Computed values

[r²SCAN] film of a-Y₀.₆Ga₀.₄O₀.₉₁N₀.₃₉ on 4H-SiC (remark: a learned potential made the glass): ρ (insulator) = 5.061 g/cm^3, high-frequency dielectric constant of the insulator = 4.347